DFT results

According to PBEsol+DMFT, Pt7Ni4 (No. 2) (+2% equibiaxial strain in (010)) has an electronic specific heat coefficient C_el/T of 85.92 mJ/(mol K²).
According to r2SCAN, ordered Ba0.5Ca0.5Sn2 (No. 216) has a distance to the convex hull of 175 meV per atom, an energy of cohesion of 3.31 eV/atom, a D(E_F) of 0.17 per eV per atom, a band-structure Sommerfeld coefficient γ_band of 1.17 mJ/(mol K²), a density of 5.89 g/cm3 and an energy of formation including the spin-orbit interaction of -0.446 eV/atom.